According to r²SCAN+rVV10, TlIn2(BO3)3 (space group P-3c1) has a mass density of 6.30 g cm⁻³, a formation energy ΔEcp relative to the most competing phases of -1 meV/atom and a crystal binding energy relative to isolated atoms of 5.59 eV/atom.